orthorhombic Cu4 Se1 Te5 (Pmmn) by r²SCAN => copper 3d occupation number per atom 9.7, normalized first moment of the occupied Cu 3d projected density of states about EF -2.87 eV, tellurium 5s occupation number per atom 1.9, normalized first moment of the occupied Te 5s projected density of states about EF -11.51 eV, tellurium 5p occupation number per atom 4.3, normalized first moment of the occupied Te 5p projected density of states about EF -3.22 eV
orthorhombic Ba3 Cr2 O9 Ta1 (Ama2) by r2SCAN+U => barium 5p occupation number per atom 5.9, occupied Ba 5p band center relative to the valence band maximum -11.22 eV, chromium 3d occupation number per atom 4.0, occupied Cr 3d band center relative to the valence band maximum -2.67 eV, tantalum 5d occupation number per atom 2.5, occupied Ta 5d band center relative to the valence band maximum -4.46 eV
trigonal In3 Ir2 (P-3m1) by r²SCAN => iridium 5d occupation number per atom 8.2, normalized first moment of the occupied Ir 5d projected density of states about EF -2.38 eV, indium 5s occupation number per atom 1.0, normalized first moment of the occupied In 5s projected density of states about EF -6.36 eV, indium 5p occupation number per atom 2.0, normalized first moment of the occupied In 5p projected density of states about EF -3.79 eV
monoclinic Br6 Tl3 U1 (P2_1/c) by r2SCAN+U => thallium 6s occupation number per atom 2.0, occupied Tl 6s band center relative to the valence band maximum -5.18 eV, thallium 6p occupation number per atom 0.7, uranium 6d occupation number per atom 1.7, uranium 5f occupation number per atom 3.2, occupied U 5f band center relative to the valence band maximum -0.09 eV
hexagonal Co1 Nb3 Te8 (P-6m2) by r2SCAN+rVV10 => tellurium 5p occupation number per atom 4.2, normalized first moment of the occupied Te 5p projected density of states about EF -3.01 eV
monoclinic Ca1 Gd1 Li1 Se3 (C2/m) by r²SCAN => gadolinium 5d occupation number per atom 1.9, gadolinium 4f occupation number per atom 7.1, occupied Gd 4f band center relative to the valence band maximum -4.58 eV, selenium 4p occupation number per atom 5.0, occupied Se 4p band center relative to the valence band maximum -1.83 eV
V3Pd2Pt3 (Immm) by r²SCAN => vanadium 3d occupation number per atom 3.8, normalized first moment of the occupied V 3d projected density of states about EF -2.04 eV, palladium 4d occupation number per atom 9.2, normalized first moment of the occupied Pd 4d projected density of states about EF -3.39 eV, platinum 5d occupation number per atom 8.9, normalized first moment of the occupied Pt 5d projected density of states about EF -4.06 eV
LaYPd4Sn2 (P-6m2) by r²SCAN => palladium 4d occupation number per atom 9.3, normalized first moment of the occupied Pd 4d projected density of states about EF -3.25 eV, tin 5s occupation number per atom 1.4, normalized first moment of the occupied Sn 5s projected density of states about EF -7.87 eV, tin 5p occupation number per atom 2.8, normalized first moment of the occupied Sn 5p projected density of states about EF -2.90 eV
TiTa5Mn6 (Cmmm) by r²SCAN => titanium 3d occupation number per atom 2.9, normalized first moment of the occupied Ti 3d projected density of states about EF -1.81 eV, tantalum 5d occupation number per atom 4.0, normalized first moment of the occupied Ta 5d projected density of states about EF -2.54 eV, manganese 3d occupation number per atom 6.0, normalized first moment of the occupied Mn 3d projected density of states about EF -1.57 eV
triclinic Ag9 Au2 Cu1 (P-1) by r²SCAN => copper 3d occupation number per atom 9.8, normalized first moment of the occupied Cu 3d projected density of states about EF -2.35 eV, silver 4d occupation number per atom 9.9, normalized first moment of the occupied Ag 4d projected density of states about EF -4.78 eV, gold 5d occupation number per atom 9.8, normalized first moment of the occupied Au 5d projected density of states about EF -4.41 eV
triclinic C14H18CuN4O14 (P-1) by r2SCAN+rVV10 => nitrogen 2p occupation number per atom 2.7, occupied N 2p band center relative to the valence band maximum -6.61 eV, hydrogen 1s occupation number per atom 0.5, occupied H 1s band center relative to the valence band maximum -6.77 eV, copper 3d occupation number per atom 9.2, occupied Cu 3d band center relative to the valence band maximum -2.17 eV
tetragonal Fe1 Ga8 Ho2 (P4/mmm) by r²SCAN => holmium 5d occupation number per atom 2.6, normalized first moment of the occupied Ho 5d projected density of states about EF -2.92 eV, iron 3d occupation number per atom 6.9, normalized first moment of the occupied Fe 3d projected density of states about EF -2.32 eV, gallium 4s occupation number per atom 1.1, normalized first moment of the occupied Ga 4s projected density of states about EF -6.43 eV
monoclinic K1 P1 S5 Zr1 (C2/m) by r2SCAN+rVV10 => potassium 3p occupation number per atom 6.0, occupied K 3p band center relative to the valence band maximum -12.63 eV, zirconium 4d occupation number per atom 2.6, phosphorus 3p occupation number per atom 2.8, sulfur 3p occupation number per atom 4.6, occupied S 3p band center relative to the valence band maximum -1.97 eV
tetragonal Cr1 Pd12 Sb3 (P4/mmm) by r²SCAN => antimony 5p occupation number per atom 3.0, normalized first moment of the occupied Sb 5p projected density of states about EF -5.01 eV
tetragonal B20 Ni21 Zn2 (I4/mmm) by r²SCAN => nickel 3d occupation number per atom 8.8, normalized first moment of the occupied Ni 3d projected density of states about EF -2.46 eV, zinc 3d occupation number per atom 10, normalized first moment of the occupied Zn 3d projected density of states about EF -7.59 eV, boron 2p occupation number per atom 2.8, normalized first moment of the occupied B 2p projected density of states about EF -6.05 eV
monoclinic Cl1 Mn2 O6 Sb3 (P2/c) by r2SCAN+U+rVV10 => oxygen 2p occupation number per atom 5.1, occupied O 2p band center relative to the valence band maximum -3.95 eV, chlorine 3p occupation number per atom 5.6, occupied Cl 3p band center relative to the valence band maximum -3.24 eV